Computed values

rhombohedral yttrium oxyiodide (YOI) (space group R3̄m) by DFT (LDA) -> conventional cell volume (hexagonal axes, Z = 6) 395.3 Å³, volume per atom 21.96 Å³
monoclinic Pd₂Pt₂GeSi₃ (space group Pm) by DFT (PBE) -> conventional cell volume 125.3 Å³, number of atoms in the cell 8, volume per atom 15.66 Å³
monoclinic Rb₂VBrCl₆ (space group C2) by r2SCAN+rVV10 -> conventional cell volume 558.0 Å³, number of atoms in the cell 20
Ti2PtZn (space group P4mm) by revPBE -> conventional cell volume 64.00 Å³, number of atoms in the cell 4
ZnSnS2 (space group C2/m) by DFT (r2SCAN) -> conventional cell volume 331.8 Å³, number of atoms in the cell 16
cubic Ba₄SiP₄ (space group P4̄3n) by r2SCAN+rVV10 -> conventional cell volume 2208 Å³, number of atoms in the cell 72, volume per atom 30.66 Å³
tetragonal NaSr₄Fe₁₀As₁₀ (space group I4/m) by DFT (PBE) -> conventional cell volume (50 atoms) 909.5 Å³
hexagonal ScPd₆Sn₂ (space group P6̄2m) by DFT (r2SCAN) -> conventional cell volume (Z = 1) 151.1 Å³
W (space group Im-3m) by DFT (PBEsol) -> conventional cell volume 31.48 Å³, number of atoms in the cell 2
cyclohexasulfur (sulfur) by rev-vdW-DF2 -> conventional cell volume (hexagonal axes, 18 atoms) 405.4 Å³
monoclinic Mn₂Pt₃Ga (space group C2/m) by DFT (r2SCAN) -> conventional cell volume 352.3 Å³, number of formula units Z 4, volume per atom 14.68 Å³
Cd2ZnSb2 (space group P3m1) by hybrid DFT (HSE06) -> conventional cell volume (Z = 1) 129.9 Å³, volume per atom 25.98 Å³